Computed values

1. SrPb4Se5 (Immm): r2SCAN+rVV10 ΔEf -1.0 eV per atom
2. tetragonal RhPd4Zn5 (P4/mmm, tetragonal): SCAN computed bandgap energy 0.0 eV
3. Na5MnO4 (Pmn21): r2SCAN+U a-axis hole effective mass 15 mₑ, hole effective mass along [001] 28 mₑ
4. CsPuS2 (R-3m): r2SCAN+rVV10 magnetic polarization J 0.48 T
5. monoclinic Sr2Sc2Ag2TeSe5 (Cm, monoclinic): r2SCAN+rVV10 (remark: doubtful: it includes the strain energy of another functional's geometry) enthalpy of mixing ΔH_mix from the Cmcm end members SrScAgTe3 and SrScAgSe3 4.548 meV/atom
6. monoclinic MgBe2Se3 (Cc, monoclinic), free carriers (electrons): r2SCAN + spin-orbit coupling maximum power factor per unit relaxation time (PF/τ) at 300 K 6.2 ×10¹⁰ W/(m K² s), maximum power factor per unit relaxation time (PF/τ) at 600 K 20 ×10¹⁰ W/(m K² s), maximum power factor per unit relaxation time (PF/τ) at 900 K 36 ×10¹⁰ W/(m K² s)
7. tetragonal Ni3Cu (I4/mmm, tetragonal): r²SCAN resistivity–mean free path product along the worst axis 8.97 ×10⁻¹⁶ Ω m², transport spin polarization 46 %
8. Sc4RhCu3 (Pmmm): r²SCAN DOS at the Fermi level 0.69 per eV per atom
9. orthorhombic Ta2NbV3Mn6 (Cmmm, orthorhombic), ε_biax = +3% in the (010) plane: PBEsol (remark: without LO-TO splitting) maximum zone-center phonon frequency (no LO-TO splitting) 323 cm⁻¹
10. monoclinic CuZnS2O8 (C2/m, monoclinic), ε_biax = +0.75% in the (001) plane: HSE06 net magnetization 0.1 μ_B/atom
11. Pt(001) on KMgF3(110) (cubic perovskite structure): r2SCAN+rVV10 with HSE06 band edges barrier height ΦBn 4.25 eV
12. orthorhombic Na2TlGdO4 (Fmmm, orthorhombic): r²SCAN ΔEf -2.1 eV per atom
13. Rb2PdI2Br4 (I4/mmm): r2SCAN+rVV10 first-order pressure coefficient of the electronic gap -192 meV/GPa, computed slope of Eg versus the natural logarithm of volume 3.67 eV, computed V(∂Eg^dir/∂V) 2.50 eV, bulk modulus 19.1 GPa
14. monoclinic Ca2AuGe2 (C2/m, monoclinic): r²SCAN interband contribution to ε2 at 3 eV 16, interband contribution to ε2 at 5 eV 5.6
15. orthorhombic VCr (Imma, orthorhombic): LDA ΔEf -0.1 eV per atom
16. hexagonal gallium(III) nitride, vacancy–Li complex (V_N–Li_Ga): r²SCAN metastable (+1/0) charge transition level above the VBM 0.75 eV, metastable acceptor ionization energy (0/-1) 0.64 eV